First-principles data

At the r2SCAN level, K3Sb(NO3)3F3 (Cmc21) shows a distance between the nearest nitrogen and oxygen atoms of 1.24 angstrom, a distance between the nearest antimony and fluorine atoms of 1.94 angstrom and a distance between the nearest potassium and fluorine atoms of 2.70 angstrom.
According to r²SCAN+rVV10 with HSE06 band edges, a PbTi3O7(001)/GaP(111)A heterostructure, fit 3 has a valence band offset E_v(PbTi3O7) − E_v(GaP) of -0.766 eV and a conduction band offset E_c(PbTi3O7) − E_c(GaP) of 0.308 eV.
At the r2SCAN level, BeLaAs2 (P4/nmm) shows a modulus of elasticity in shear of 41 GPa and an elastic modulus (E) of 105 GPa.
According to a dielectric-dependent hybrid + SOC, KSbO3/CaHf0.5Ti0.5O3 on LaGaO3(001) (remark: this method failed a lab check: barrier for electrons) has a conduction band offset E_c(CaHf0.5Ti0.5O3) − E_c(KSbO3) of 3.74 eV.
According to HSE06, kesterite Cu2ZnSnSe4 (I-4) (-3% uniaxial strain along [100], other dimensions held) has a theoretical E_g of 0.82 eV. In the lab, unstrained Cu2ZnSnSe4 (tetragonal, I-4) shows a band gap of 1.0 eV.
According to r2SCAN, PtSc2Sb (Amm2) has an elastic tensor component C44 of 35.5 GPa, an elastic tensor component C55 of 57.5 GPa and an elastic tensor component C66 of 74.8 GPa.
According to r2SCAN, K5Li2EuF10 (Pnma) has an rms vibrational amplitude of Eu in the a direction at 298 K of 0.090 angstrom, a b-axis RMS displacement of Eu at 298 K of 0.079 angstrom, a root-mean-square displacement of europium along the c axis at 298 K of 0.083 angstrom, an rms vibrational amplitude of F in the a direction at 298 K of 0.130 angstrom, a b-axis RMS displacement of F at 298 K of 0.122 angstrom and a root-mean-square displacement of fluorine along the c axis at 298 K of 0.121 angstrom.
At the r²SCAN+rVV10 level, VNi3(001) deposited on AlF3(01-12) shows a shortest interfacial contact distance of 1.97 angstrom and an interfacial dipole of -0.230 eV.
According to rVV10, PbClI (P3m1) has a theoretical E_g of 2.35 eV.
At the r²SCAN+rVV10 level, C14H32Br6P2Se (P-1) shows an elastic tensor component C45 of 1.3 GPa, an elastic tensor component C46 of -0.6 GPa and an elastic tensor component C56 of 0.6 GPa.
At the r2SCAN level, Ag on the Cu site (Ag_Cu) (next to 6 Pd and 2 Pt) in Cu6Pd5Pt (C2/m) (site fraction 1/18) shows a ΔE_sub of 0.54 eV.
At the r²SCAN+rVV10 level, the ordered Mg0.5Cd0.5Te(100) surface (P-4m2) (top layer half a plane of CdTe, then MgTe) shows a γ_surf of 0.51 J/m².